Crystal	Space group	Case	Theory	Remark	Result
Cu-In compound CuIn	P6/mmm	-	r²SCAN	-	permittivity at 633 nm (ε1) -13; permittivity at 633 nm (ε2) 24
Sc-Co-Pt compound Sc12Co6Pt	Im-3	-	r²SCAN	-	volume 18 Å³ per atom
Na3Ca4(PO4)3(TeO3)	P63	-	r²SCAN	-	volume 13 Å³ per atom
BaAs	P-62m	-	r2SCAN+rVV10	-	gap slope with pressure 15.6 meV/GPa; calculated gap slope with log volume -0.59 eV; calculated least direct gap slope with log volume 0.61 eV; hydrostatic bulk modulus 37.9 GPa
AuHg2AlS4 (gold mercury aluminum sulfide)	I-42m	-	HSE06	-	energy of formation -0.5 eV per atom
LaZnAsO	R-3m	evaluated at temperature T = 300 K	r²SCAN	-	frequency below which heat is carried (50%) 48 cm-1; frequency below which heat is carried (90%) 103 cm-1
CrNiSb2 (chromium nickel antimonide)	P-3m1	-	r²SCAN	-	net moment 0.0 μB per atom
Ba-Sr-Sn compound BaSr3Sn2	Pmc21	-	r²SCAN	-	electrons per atom (filled shells, Ba 5p) 6.0; band centre from the valence band top (filled shells, Ba 5p) -14.02 eV; electrons per atom (filled shells, Sn 5s) 1.7; band centre from the valence band top (filled shells, Sn 5s) -6.32 eV; electrons per atom (filled shells, Sn 5p) 4.5; band centre from the valence band top (filled shells, Sn 5p) -0.88 eV
Ba2NiMoO6 (barium nickel molybdenum oxide)	Fm-3m	temperature: 300, grain: 50	Boltzmann equation in PET-OMat, on a structure that the potential relaxed and DFT didn't	-	mean lattice thermal conductivity at 300 K by the Boltzmann equation in a learned potential 5.63 W/(m K); lattice thermal conductivity in its best direction at 300 K by the Boltzmann equation in a learned potential 5.63 W/(m K); lattice thermal conductivity in its worst direction at 300 K by the Boltzmann equation in a learned potential 5.63 W/(m K); ratio of the best direction's lattice thermal conductivity to the worst's at 300 K by the Boltzmann equation in a learned potential 1.00; mean lattice thermal conductivity with one isotope of each element at 300 K by the Boltzmann equation in a learned potential 5.72 W/(m K); mean width of the phonons, as a share of their frequency, at 300 K by the Boltzmann equation in a learned potential 1.70 %
C12H8CuMo3N4O11	P-1	-	r2SCAN+rVV10	-	electrons per atom (filled shells, Cu 3d) 9.2; band centre from the valence band top (filled shells, Cu 3d) -2.06 eV; electrons per atom (filled shells, Mo 4d) 3.4; band centre from the valence band top (filled shells, Mo 4d) -4.70 eV; electrons per atom (filled shells, C 2p) 2.6; band centre from the valence band top (filled shells, C 2p) -5.57 eV
Pt2BiTe (platinum bismuth telluride)	P-3m1	-	r2SCAN+rVV10	-	resistivity times mean free path along worst axis 30.5 ×10⁻¹⁶ Ω m²
monoclinic ZrO2	P21/c	Cl_i, Δμ at the growth limit of lowest defect ΔHf	r2SCAN with HSE06 band edges	further charges may be stable	formation energy with Fermi level at valence band top (charge +3) 0.92 eV; formation energy with Fermi level at valence band top (charge +2) 2.34 eV; formation energy with Fermi level at valence band top (charge +1) 3.62 eV; formation energy with Fermi level at valence band top (charge 0) 5.42 eV; formation energy with Fermi level at valence band top (charge -1) 7.31 eV
Zr-Ti-In compound ZrTiIn2	P4/mmm	-	r²SCAN	-	interband ε2 (0.5 eV) 37; interband ε2 (0.75 eV) 35; interband ε2 (1 eV) 35; interband ε2 (1.25 eV) 27; interband ε2 (1.5 eV) 19; interband ε2 (2 eV) 16
Cu(C3H4O3N)2·2H2O	P-1	-	r2SCAN+rVV10	-	mean electron mass 25.00 electron masses
LiBa2ReN4 (lithium barium rhenium nitride)	P21/m	-	r²SCAN	-	nearest neighbours (Re–N) 1.80 Å; nearest neighbours (Li–N) 1.94 Å; nearest neighbours (Ba–N) 2.78 Å
CaFeIrSi2 (calcium iron iridium silicide)	I-4m2	Va_Ca^0, under calcium-rich conditions	r²SCAN	-	defect formation energy 3.5 eV
Ca2ZnGa2	C2/m	-	r²SCAN	-	wavelength (dip in reflectance) 420 nm; reflectance (dip in reflectance) 48 %
Ca2LaSe3 (calcium lanthanum selenide)	Immm	-	r2SCAN+rVV10	-	field gradient Vzz (Ca) 0.32 ×10²¹ V/m²; field gradient's asymmetry (Ca) 0.14; quadrupole coupling size (Ca) 0.317 MHz; highest NQR line (Ca) 0.068 MHz; field gradient Vzz (La) 1.28 ×10²¹ V/m²; field gradient's asymmetry (La) 0.36
Al2AsP	P-4m2	Va_P^0, under phosphorus-rich conditions	r²SCAN	-	defect formation energy 4.9 eV
K5AgSb2 (potassium silver antimonide)	R-3m	-	r2SCAN+rVV10	-	energy above hull 0.0 meV/atom; cohesive energy 2.19 eV/atom; density 3.12 g/cm³; formation energy with spin-orbit coupling -0.515 eV/atom
alumina(0001) (R-3c)/molybdenum disulfide (0001) (R3m) heterostructure	-	-	r2SCAN+rVV10 with HSE06 band edges	-	valence offset (film less substrate) -1.64 eV; conduction offset (film less substrate) 5.14 eV
Au-Al-Bi compound Au3AlBi2	Pm	-	r²SCAN	-	elastic constant (C44) 26.8 GPa; elastic constant (C55) 26.9 GPa; elastic constant (C66) 36.7 GPa; elastic constant (C15) -6.7 GPa; elastic constant (C25) -14.2 GPa; elastic constant (C35) -1.2 GPa
In5B2Sb3As4	R3m	-	PET-OMAD-S (machine-learned potential)	-	lowest optical phonon at the zone centre (negative if imaginary) 19.48 cm⁻¹
Mo4SeTe7	P3m1	under biaxial strain of -3.6% in the (0001) plane, other dimensions fixed	GLLB-SC	-	mean electron mass 0.46 electron masses
Ti2TaBi	P4/mmm	-	r²SCAN	-	plasma frequency 3.88 eV; rms Fermi velocity 3.83 ×10⁵ m/s; resistivity times mean free path 13.5 ×10⁻¹⁶ Ω m²; lowest plasma frequency 3.53 eV; highest plasma frequency 4.51 eV; resistivity times mean free path along best axis 9.99 ×10⁻¹⁶ Ω m²
U2O(PO4)2	Cmce	-	r2SCAN+U	-	rms displacement along one axis at 0 K (U) 0.027 Å; rms displacement along one axis at 0 K (P) 0.039 Å; rms displacement along one axis at 0 K (O) 0.066 Å
HoPt2Si2	P4/nmm	-	r²SCAN	-	width of hyperbolic range 0.00 eV; mean interband ε2 from 800 to 2500 nm 21
Rh4Pt	Immm	-	r²SCAN	-	states at Fermi level with spin-orbit coupling 1.34 per eV per atom; cohesive energy with spin-orbit coupling 5.25 eV/atom
YSc2In3Se6	C2/m	Sn on In's site, site 2d at 0 0.5 0.5	r2SCAN+rVV10 with HSE06 band edges	further charges may be stable	unpaired electrons (charge +1) 0.00; unpaired electrons (charge -1) 2; unpaired electrons (charge -3) 0.00
Y2InS (yttrium indium sulfide)	R3m	-	r2SCAN+rVV10	-	unscreened plasma energy of free electrons 3.53 eV; least unscreened plasma energy over polarisations 2.51 eV; lowest plasmon 13.03 eV; plasmonic quality −ε1/ε2 at 633 nm 0.03; sunlight absorbed by an opaque piece 47 %; daylight through a 10 nm film 31 %
Ti2Pt2GaSb	I-42d	(101) surface, ending in half a plane of Pt over TiSb, Pt and TiGa, from the bulk band edges	HSE06	-	surface electron affinity 3.3 eV
In2Ga2BAs5	Cm	-	r²SCAN	-	calculated band gap 0.4 eV